Computed values

formula; functional; remark; thermopower at 300 K [μV/K]
amorphous Mg61Ta32Ni7; DFT-r2SCAN; "a learned potential made the glass; the alloy has partly unmixed; some cells are partly ordered; not converged"; 3.0